Computed values

Formula  Space group  Method  Result
TiNiSi-type LaPtSn  Pnma  r²SCAN+rVV10  conventional cell volume (Z = 4) 286.0 Å³
sudburyite (PdSb)  P6<sub>3</sub>/mmc  DFT-PBEsol  conventional cell volume (Z = 2) 80.65 Å³; volume per atom 20.16 Å³
MgSnO<sub>2</sub>  P4mm  PBE+D3  conventional cell volume 69.40 Å³; number of formula units Z 1
BiO<sub>2</sub>  I4<sub>1</sub>/amd  MS-B86bl  conventional cell volume (12 atoms) 216.0 Å³
Sn<sub>2</sub>CdO<sub>3</sub>  P2<sub>1</sub>/m  vdW-DF3-opt1  conventional cell volume 203.7 Å³; number of atoms in the cell 12
Y3Sn7  Cmmm  DFT-r2SCAN  conventional cell volume (Z = 2) 521.1 Å³; volume per atom 26.06 Å³
Ag2ZnSiS2Se2  Fmm2  HSE12  conventional cell volume (32 atoms) 724.5 Å³; volume per atom 22.64 Å³
zinc-blende ZnSe  -  DFT-PBEsol  conventional cell volume 179.2 Å³; number of atoms in the cell 8